Computed values

* triclinic LuNaKF5 (P-1, triclinic): r2SCAN+rVV10 calculated band gap 6.5 eV
* trigonal ScYN2 (P3m1, trigonal): MACE-MPA-0 (machine-learned potential) (remark: doubtful) bulk modulus 134 GPa
* tetragonal ordered AlP0.5Sb0.5 (P-4m2, tetragonal), external pressure of 4 GPa: PET-OMAD-S+D3(BJ) (machine-learned potential) mean lattice thermal conductivity at 300 K 22.16 W/(m K), lattice thermal conductivity across the c axis at 300 K 23.88 W/(m K), lattice thermal conductivity along the c axis at 300 K 18.73 W/(m K), mean lattice thermal conductivity at 300 K with a single isotope of each element 22.43 W/(m K)
* monoclinic BiLaOS2: r2SCAN meta-GGA hole mass in the heaviest direction 12.17 mₑ, holes' distance to the next band at their edge 0.13 eV, electrons' least distance to the next band, among the states near their edge 0.00 eV, holes' least distance to the next band, among the states near their edge 0.00 eV, mean electron mass within the layers in r2SCAN 0.18 mₑ